DFT results

r2SCAN+U predicts that FeSr2O3Cl (P4/nmm) (evaluated at temperature T = 600 K) has a κ_L along a in a single 100 nm grain of 2.3 W/(m K), a lattice contribution to the thermal conductivity along b within one grain of size 100 nm of 2.3 W/(m K) and an intragrain lattice thermal conductivity along c for a grain size of 100 nm of 0.80 W/(m K).
PET-OMAD-S (machine-learned potential) gives PdIrCa (Imma) a lowest zone-center optical phonon frequency (negative if imaginary) of 75.55 1/cm.
PET-OMat-S (machine-learned potential) gives GaHBr (C2/m) an E_form of -0.44 eV atom⁻¹.
r2SCAN predicts that Hf3ZrN (Pm-3m) has a DOS at the Fermi level of 0.81 per eV per atom.
r2SCAN+rVV10 with HSE06 band edges predicts that interstitial Pd in PdGeO4 (C2/m) (in equilibrium with the phases into which the crystal would decompose) (remark: further charges may be stable) has a formation energy E_f of the defect with charge +2 for a Fermi level at the top of the valence band of -1.57 eV and a formation energy E_f of the defect with charge +1 for a Fermi level at the top of the valence band of 0.71 eV.
r2SCAN+rVV10 gives CoSr2N (P4/mmm) an ε_2 at 0.5 eV excluding the intraband (Drude) term of 30, an ε_2 at 0.75 eV excluding the intraband (Drude) term of 24, an ε_2 at 1 eV excluding the intraband (Drude) term of 16, an ε_2 at 1.25 eV excluding the intraband (Drude) term of 11, an ε_2 at 1.5 eV excluding the intraband (Drude) term of 8.5 and an ε_2 at 2 eV excluding the intraband (Drude) term of 12.
DD-PBE0 gives ZnAl2O4 spinel (Fd-3m) (-1% biaxial strain in the (001) plane) a calculated min. direct gap of 7.221 eV.
r2SCAN + spin-orbit coupling gives holes in NaMgBO3 (C2/c) a thermoelectric power at room temperature and a carrier density of 1e+18 cm⁻³ of 632 uV/K, a thermoelectric power at room temperature and a carrier density of 1e+19 cm⁻³ of 434 uV/K, a thermoelectric power at room temperature and a carrier density of 1e+20 cm⁻³ of 242 uV/K and a thermoelectric power at room temperature and a carrier density of 1e+21 cm⁻³ of 92 uV/K.
r2SCAN gives MnZr8Hf2Sb5 (I422) a largest sphere-integrated spin magnetisation of 3.63 Bohr magnetons.
r2SCAN+rVV10 predicts that a 2D sheet of ZrSSe (P2/m) (1L) has an energy of cleavage of 0.29 J/m².
r2SCAN gives InCu6Y12 (Im-3) a bare plasma frequency ω_pl of 1.58 eV, a v_F,rms of 2.43 ×10⁵ m/s and a bulk resistivity × electron mean free path of 50.3 ×10⁻¹⁶ Ω m².
r2SCAN+rVV10 predicts that IrTh2Br2 (R-3m) has a (V_xx − V_yy)/V_zz at the Th site of 0.00 and a (V_xx − V_yy)/V_zz at the Br site of 0.00.
r2SCAN gives YScRh (P-62m) an E_form of -0.68 eV atom⁻¹.
r2SCAN predicts that Al9Sc2Y (P4/mmm) has a 4d-projected local density of states at the Fermi level per eV per yttrium atom of 0.43, a 3d-projected local density of states at the Fermi level per eV per scandium atom of 0.51 and a 3p-projected local density of states at the Fermi level per eV per aluminum atom of 0.17.
r2SCAN+rVV10 with HSE06 band edges predicts that V3B2 (100)/BaSb2O6 (11-20) (remark: this method failed a lab check: a barrier's change between two metals on one substrate) has an n-SBH of 0.233 eV and a p-SBH of 4.63 eV.
r2SCAN gives Ta migration by the vacancy mechanism in SnO2 (P42/mnm) (rutile, on Sn's site, paired with a vacancy of Sn, charge -3) a migration energy (E_m) parallel to [0 0 1] of 3.66 eV, a highest saddle-point energy for solute jumps of 3.35 eV and an upper bound to the energy barrier for migration in three dimensions of 4.92 eV.
r2SCAN predicts that FeSc6Sb2 (P-62m) has a Fermi-level density of states g(E_F) in the presence of SOC of 0.65 per eV per atom.
r2SCAN gives GaZn2Ni12Hf (P4/mmm) a bulk modulus B_0 of 196 GPa.
r2SCAN+rVV10 predicts that ScBaGe (P4/nmm) has a local magnetic moment on Ba of 0.11 Bohr magnetons, a local magnetic moment on Sc of 0.33 Bohr magnetons and a local magnetic moment on Ge of -0.05 Bohr magnetons.
r2SCAN+rVV10 predicts that CrMnSe4 (P2/m) has a bare plasma frequency ω_pl of 3.07 eV, a v_F,rms of 4.77 ×10⁵ m/s, a bulk resistivity × electron mean free path of 26.2 ×10⁻¹⁶ Ω m², a lowest Drude plasma frequency of 2.47 eV, a maximum Drude plasma frequency of 3.47 eV and a resistivity × MFP along the best axis of 20.1 ×10⁻¹⁶ Ω m².
r2SCAN+rVV10 predicts that PtRh2Ba8 (C2/m) has a bulk modulus B_0 of 13 GPa.
r2SCAN predicts that Mn2HfSiC (Cmcm) has a mean atoms-in-molecules (AIM) basin volume for Hf of 12.7 Å³, a mean atoms-in-molecules (AIM) basin volume for Mn of 11.2 Å³, a mean atoms-in-molecules (AIM) basin volume for Si of 15.3 Å³ and a mean atoms-in-molecules (AIM) basin volume for C of 12.5 Å³.
r2SCAN+rVV10 gives C18H32Cl2N12O4Zn (P-1) a B/G of 3.30, a P-wave velocity V_P of 3.41 km s⁻¹, a shear-wave speed c_s of 1.58 km s⁻¹, an average elastic wave velocity v_m of 1.78 km s⁻¹, a Debye temp. of 250 K and a minimum lattice thermal conductivity of 0.81 W/(m K).
r2SCAN predicts that Sr2ZnP2 (Cmc21) (remark: signs depend on the cell's orientation) has a second harmonic generation (SHG) coefficient d33 of -10.4 pm/V, a second harmonic generation (SHG) coefficient d32 of 6.62 pm/V and a second harmonic generation (SHG) coefficient d31 of -0.58 pm/V.
r2SCAN+U gives CoMnAlO4 (P4122) an E_above_hull of 83 meV/atom and a D_calc of 4.79 g cm⁻³.
PBEsol predicts that ZnFeTa2 (P4/mmm) has a C13 of 150.8 GPa, a C33 of 258.3 GPa, a C44 of 107.7 GPa, a Poisson's ratio (Hill) of 0.317, an isotropic aggregate V_P of 4.773 km s⁻¹ and a polycrystalline transverse sound velocity of 2.470 km s⁻¹.
r2SCAN predicts that Zn2MgF6 (P-31m) has a mean atomic volume of 11.1 A^3/atom.
r2SCAN+U gives CrSiF6 (P-1) a stiffness matrix element C24 of -12.1 GPa, a stiffness matrix element C25 of 13.5 GPa, a stiffness matrix element C26 of -0.9 GPa, a stiffness matrix element C34 of 17.3 GPa, a stiffness matrix element C35 of -7.5 GPa and a stiffness matrix element C36 of -2.5 GPa.
r2SCAN+rVV10 gives Fd-3m Pd13Te3(100) on R-3m AgInO2(01-12) (remark: this method failed a lab check: work of separation) an ideal work of separation (W_sep) of 1.42 J/m².
r2SCAN+rVV10 with HSE06 band edges gives YOF (0001) on a HfSiO4 (100) substrate a barrier height for holes going from YOF to HfSiO4 of 0.70 eV and a barrier height for electrons going from HfSiO4 to YOF of 0.07 eV.
HSE06 gives ZrLi2F6 (C2/c) an ε_∞ of 2.33, a RI of 1.53, a birefringence δ of 0.044, a sub-bandgap reflectance of 0.043 and a high-frequency polarizability α_∞ of 6.71 Å³ per formula unit.
r2SCAN+U predicts that AgNiC2O6 (C2/c) has an E_above_hull of 82 meV/atom and a D_calc of 4.53 g cm⁻³.